DFT results

Compound & Space group & Theory & Electrons per atom (filled shells, N 2p) & Band centre from the valence band top (filled shells, N 2p) [eV] & Electrons per atom (filled shells, S 3p) & Band centre from the valence band top (filled shells, S 3p) [eV] \\
\hline
C14H10N4O6S & P-1 & r2SCAN+rVV10 & 2.1 & -7.37 & 3.8 & -3.23 \\